{"formula": "cobalt germanide Co5Ge7", "sg": "I4mm", "xc": "r2SCAN meta-GGA", "plasma frequency [eV]": 2.50, "rms Fermi velocity [×10⁵ m/s]": 3.42, "resistivity times mean free path [×10⁻¹⁶ Ω m²]": 27.5, "lowest plasma frequency [eV]": 1.93, "highest plasma frequency [eV]": 2.74, "resistivity times mean free path along best axis [×10⁻¹⁶ Ω m²]": 22.7}
{"formula": "intermetallic La2NiZn5", "sg": "Cmcm", "xc": "r2SCAN meta-GGA", "plasma frequency [eV]": 3.07, "rms Fermi velocity [×10⁵ m/s]": 3.35, "resistivity times mean free path [×10⁻¹⁶ Ω m²]": 19.5, "lowest plasma frequency [eV]": 2.51, "highest plasma frequency [eV]": 3.73, "resistivity times mean free path along best axis [×10⁻¹⁶ Ω m²]": 13.8}
{"formula": "intermetallic Ti4NbFe5", "sg": "P4/mmm", "xc": "r2SCAN meta-GGA", "plasma frequency [eV]": 2.93, "rms Fermi velocity [×10⁵ m/s]": 3.30, "resistivity times mean free path [×10⁻¹⁶ Ω m²]": 20.7, "lowest plasma frequency [eV]": 2.44, "highest plasma frequency [eV]": 3.15, "resistivity times mean free path along best axis [×10⁻¹⁶ Ω m²]": 18.2}
{"formula": "intermetallic Rh12Ir3Pt", "sg": "P4/mmm", "xc": "r2SCAN meta-GGA", "plasma frequency [eV]": 7.41, "rms Fermi velocity [×10⁵ m/s]": 5.01, "resistivity times mean free path [×10⁻¹⁶ Ω m²]": 4.79, "lowest plasma frequency [eV]": 6.85, "highest plasma frequency [eV]": 7.68, "resistivity times mean free path along best axis [×10⁻¹⁶ Ω m²]": 4.49}
{"formula": "intermetallic TaRu3", "sg": "R-3m", "xc": "r2SCAN meta-GGA", "plasma frequency [eV]": 4.17, "rms Fermi velocity [×10⁵ m/s]": 2.97, "resistivity times mean free path [×10⁻¹⁶ Ω m²]": 9.73, "lowest plasma frequency [eV]": 3.97, "highest plasma frequency [eV]": 4.27, "resistivity times mean free path along best axis [×10⁻¹⁶ Ω m²]": 9.62}
{"formula": "Mg5Pd", "sg": "Pmma", "xc": "r2SCAN meta-GGA", "plasma frequency [eV]": 5.98, "rms Fermi velocity [×10⁵ m/s]": 8.86, "resistivity times mean free path [×10⁻¹⁶ Ω m²]": 12.8, "lowest plasma frequency [eV]": 5.74, "highest plasma frequency [eV]": 6.41, "resistivity times mean free path along best axis [×10⁻¹⁶ Ω m²]": 11.6}
{"formula": "intermetallic CaAu2Sn", "sg": "P6_3/mmc", "xc": "r2SCAN meta-GGA", "plasma frequency [eV]": 5.27, "rms Fermi velocity [×10⁵ m/s]": 7.17, "resistivity times mean free path [×10⁻¹⁶ Ω m²]": 13.6, "lowest plasma frequency [eV]": 4.32, "highest plasma frequency [eV]": 5.69, "resistivity times mean free path along best axis [×10⁻¹⁶ Ω m²]": 12.6}
{"formula": "Pt4Cu3Ga", "sg": "P4/mmm", "xc": "r2SCAN meta-GGA", "plasma frequency [eV]": 5.38, "rms Fermi velocity [×10⁵ m/s]": 9.14, "resistivity times mean free path [×10⁻¹⁶ Ω m²]": 15.7, "lowest plasma frequency [eV]": 5.37, "highest plasma frequency [eV]": 5.38, "resistivity times mean free path along best axis [×10⁻¹⁶ Ω m²]": 15.7}
{"formula": "Zr3Ti2Au3", "sg": "P63/mcm", "xc": "r2SCAN meta-GGA", "plasma frequency [eV]": 2.10, "rms Fermi velocity [×10⁵ m/s]": 2.21, "resistivity times mean free path [×10⁻¹⁶ Ω m²]": 27.7, "lowest plasma frequency [eV]": 1.46, "highest plasma frequency [eV]": 3.00, "resistivity times mean free path along best axis [×10⁻¹⁶ Ω m²]": 15.0}
{"formula": "intermetallic Sc2PtCu", "sg": "P4/mmm", "xc": "r2SCAN meta-GGA", "plasma frequency [eV]": 5.79, "rms Fermi velocity [×10⁵ m/s]": 5.85, "resistivity times mean free path [×10⁻¹⁶ Ω m²]": 8.99, "lowest plasma frequency [eV]": 5.57, "highest plasma frequency [eV]": 6.20, "resistivity times mean free path along best axis [×10⁻¹⁶ Ω m²]": 8.25}
{"formula": "intermetallic Mo2Ni8Pd", "sg": "C2/m", "xc": "r2SCAN meta-GGA", "plasma frequency [eV]": 2.78, "rms Fermi velocity [×10⁵ m/s]": 1.82, "resistivity times mean free path [×10⁻¹⁶ Ω m²]": 13.2, "lowest plasma frequency [eV]": 2.45, "highest plasma frequency [eV]": 2.93, "resistivity times mean free path along best axis [×10⁻¹⁶ Ω m²]": 11.8}
{"formula": "SrMg2Si", "sg": "P4/nmm", "xc": "r2SCAN meta-GGA", "plasma frequency [eV]": 2.97, "rms Fermi velocity [×10⁵ m/s]": 7.79, "resistivity times mean free path [×10⁻¹⁶ Ω m²]": 44.0, "lowest plasma frequency [eV]": 0.84, "highest plasma frequency [eV]": 3.59, "resistivity times mean free path along best axis [×10⁻¹⁶ Ω m²]": 30.1}
{"formula": "Ta8NiC4S8", "sg": "R-3m", "xc": "r2SCAN meta-GGA", "plasma frequency [eV]": 2.92, "rms Fermi velocity [×10⁵ m/s]": 4.88, "resistivity times mean free path [×10⁻¹⁶ Ω m²]": 29.8, "lowest plasma frequency [eV]": 1.08, "highest plasma frequency [eV]": 3.49, "resistivity times mean free path along best axis [×10⁻¹⁶ Ω m²]": 21.1}
{"formula": "intermetallic Ba2Pt4In3Bi", "sg": "P-4m2", "xc": "r2SCAN meta-GGA", "plasma frequency [eV]": 3.74, "rms Fermi velocity [×10⁵ m/s]": 6.09, "resistivity times mean free path [×10⁻¹⁶ Ω m²]": 22.0, "lowest plasma frequency [eV]": 1.93, "highest plasma frequency [eV]": 4.38, "resistivity times mean free path along best axis [×10⁻¹⁶ Ω m²]": 16.2}
{"formula": "intermetallic Ca2PdAu", "sg": "P4/mmm", "xc": "r2SCAN meta-GGA", "plasma frequency [eV]": 5.41, "rms Fermi velocity [×10⁵ m/s]": 7.79, "resistivity times mean free path [×10⁻¹⁶ Ω m²]": 14.7, "lowest plasma frequency [eV]": 5.37, "highest plasma frequency [eV]": 5.44, "resistivity times mean free path along best axis [×10⁻¹⁶ Ω m²]": 14.1}
{"formula": "Sc5AgGa2", "sg": "I4/mcm", "xc": "r2SCAN meta-GGA", "plasma frequency [eV]": 1.61, "rms Fermi velocity [×10⁵ m/s]": 1.52, "resistivity times mean free path [×10⁻¹⁶ Ω m²]": 32.2, "lowest plasma frequency [eV]": 1.43, "highest plasma frequency [eV]": 1.70, "resistivity times mean free path along best axis [×10⁻¹⁶ Ω m²]": 30.6}
{"formula": "zirconium iron phosphide Zr2FeP2", "sg": "C2/m", "xc": "r2SCAN meta-GGA", "plasma frequency [eV]": 1.41, "rms Fermi velocity [×10⁵ m/s]": 2.52, "resistivity times mean free path [×10⁻¹⁶ Ω m²]": 66.1, "lowest plasma frequency [eV]": 1.26, "highest plasma frequency [eV]": 1.58, "resistivity times mean free path along best axis [×10⁻¹⁶ Ω m²]": 53.3}
{"formula": "intermetallic Mg2Zn2Ga", "sg": "Immm", "xc": "r2SCAN meta-GGA", "plasma frequency [eV]": 6.52, "rms Fermi velocity [×10⁵ m/s]": 10.9, "resistivity times mean free path [×10⁻¹⁶ Ω m²]": 13.5, "lowest plasma frequency [eV]": 6.45, "highest plasma frequency [eV]": 6.66, "resistivity times mean free path along best axis [×10⁻¹⁶ Ω m²]": 13.1}
{"formula": "Cu3Zn", "sg": "Imm2", "xc": "r2SCAN meta-GGA", "plasma frequency [eV]": 8.08, "rms Fermi velocity [×10⁵ m/s]": 10.8, "resistivity times mean free path [×10⁻¹⁶ Ω m²]": 8.35, "lowest plasma frequency [eV]": 7.88, "highest plasma frequency [eV]": 8.29, "resistivity times mean free path along best axis [×10⁻¹⁶ Ω m²]": 8.16}
{"formula": "ordered Hf0.5Ti0.5N", "sg": "I4_1/amd", "xc": "r2SCAN meta-GGA", "plasma frequency [eV]": 7.18, "rms Fermi velocity [×10⁵ m/s]": 7.43, "resistivity times mean free path [×10⁻¹⁶ Ω m²]": 7.32, "lowest plasma frequency [eV]": 5.88, "highest plasma frequency [eV]": 7.75, "resistivity times mean free path along best axis [×10⁻¹⁶ Ω m²]": 6.33}
{"formula": "lanthanum silver telluride La4AgTe3", "sg": "P2/c", "xc": "r2SCAN+rVV10", "plasma frequency [eV]": 1.82, "rms Fermi velocity [×10⁵ m/s]": 2.20, "resistivity times mean free path [×10⁻¹⁶ Ω m²]": 35.0, "lowest plasma frequency [eV]": 1.49, "highest plasma frequency [eV]": 2.20, "resistivity times mean free path along best axis [×10⁻¹⁶ Ω m²]": 25.4}
{"formula": "intermetallic MnAu8Zn2", "sg": "C2/m", "xc": "r2SCAN meta-GGA", "plasma frequency [eV]": 6.31, "rms Fermi velocity [×10⁵ m/s]": 10.2, "resistivity times mean free path [×10⁻¹⁶ Ω m²]": 13.3, "lowest plasma frequency [eV]": 5.93, "highest plasma frequency [eV]": 6.66, "resistivity times mean free path along best axis [×10⁻¹⁶ Ω m²]": 12.2}
{"formula": "cerium europium oxide CeEu3O6", "sg": "R-3", "xc": "r2SCAN meta-GGA", "plasma frequency [eV]": 0.31, "rms Fermi velocity [×10⁵ m/s]": 0.22, "resistivity times mean free path [×10⁻¹⁶ Ω m²]": 115, "lowest plasma frequency [eV]": 0.28, "highest plasma frequency [eV]": 0.37, "resistivity times mean free path along best axis [×10⁻¹⁶ Ω m²]": 83.7}
{"formula": "intermetallic Co2HfAl", "sg": "Fm-3m", "xc": "r2SCAN meta-GGA", "plasma frequency [eV]": 4.01, "rms Fermi velocity [×10⁵ m/s]": 6.08, "resistivity times mean free path [×10⁻¹⁶ Ω m²]": 18.8}
{"formula": "intermetallic IrPt", "sg": "R-3m", "xc": "r2SCAN meta-GGA", "plasma frequency [eV]": 7.80, "rms Fermi velocity [×10⁵ m/s]": 5.24, "resistivity times mean free path [×10⁻¹⁶ Ω m²]": 4.66, "lowest plasma frequency [eV]": 6.81, "highest plasma frequency [eV]": 8.25, "resistivity times mean free path along best axis [×10⁻¹⁶ Ω m²]": 4.16}
{"formula": "intermetallic Sc2RuCuGa4", "sg": "Amm2", "xc": "r2SCAN meta-GGA", "plasma frequency [eV]": 3.73, "rms Fermi velocity [×10⁵ m/s]": 4.08, "resistivity times mean free path [×10⁻¹⁶ Ω m²]": 15.4, "lowest plasma frequency [eV]": 2.79, "highest plasma frequency [eV]": 4.79, "resistivity times mean free path along best axis [×10⁻¹⁶ Ω m²]": 9.78}
{"formula": "Ni3SbP4O16", "sg": "Pm", "xc": "r2SCAN+U", "plasma frequency [eV]": 0.30, "rms Fermi velocity [×10⁵ m/s]": 0.90, "resistivity times mean free path [×10⁻¹⁶ Ω m²]": 571, "lowest plasma frequency [eV]": 0.04, "highest plasma frequency [eV]": 0.38, "resistivity times mean free path along best axis [×10⁻¹⁶ Ω m²]": 335}
{"formula": "LiNbO3-type ReLiO3", "xc": "r2SCAN meta-GGA", "plasma frequency [eV]": 2.36, "rms Fermi velocity [×10⁵ m/s]": 2.20, "resistivity times mean free path [×10⁻¹⁶ Ω m²]": 22.2, "lowest plasma frequency [eV]": 2.12, "highest plasma frequency [eV]": 2.77, "resistivity times mean free path along best axis [×10⁻¹⁶ Ω m²]": 17.2}
{"formula": "intermetallic TaNi6Ga", "sg": "P-6m2", "xc": "r2SCAN meta-GGA", "plasma frequency [eV]": 2.51, "rms Fermi velocity [×10⁵ m/s]": 2.55, "resistivity times mean free path [×10⁻¹⁶ Ω m²]": 21.0, "lowest plasma frequency [eV]": 1.95, "highest plasma frequency [eV]": 3.37, "resistivity times mean free path along best axis [×10⁻¹⁶ Ω m²]": 11.3}
{"formula": "La4SnSbN", "sg": "Cmcm", "xc": "r2SCAN+rVV10", "plasma frequency [eV]": 2.16, "rms Fermi velocity [×10⁵ m/s]": 3.49, "resistivity times mean free path [×10⁻¹⁶ Ω m²]": 38.4, "lowest plasma frequency [eV]": 1.44, "highest plasma frequency [eV]": 2.56, "resistivity times mean free path along best axis [×10⁻¹⁶ Ω m²]": 27.1}
{"formula": "zirconium nickel boride ZrNiB4", "sg": "Cmmm", "xc": "r2SCAN meta-GGA", "plasma frequency [eV]": 3.46, "rms Fermi velocity [×10⁵ m/s]": 3.71, "resistivity times mean free path [×10⁻¹⁶ Ω m²]": 16.7, "lowest plasma frequency [eV]": 2.83, "highest plasma frequency [eV]": 4.17, "resistivity times mean free path along best axis [×10⁻¹⁶ Ω m²]": 12.2}
{"formula": "molybdenum manganese aluminum carbide Mo2Mn4Al3C3", "sg": "C2/c", "xc": "r2SCAN meta-GGA", "plasma frequency [eV]": 2.06, "rms Fermi velocity [×10⁵ m/s]": 1.84, "resistivity times mean free path [×10⁻¹⁶ Ω m²]": 23.9, "lowest plasma frequency [eV]": 1.74, "highest plasma frequency [eV]": 2.25, "resistivity times mean free path along best axis [×10⁻¹⁶ Ω m²]": 19.9}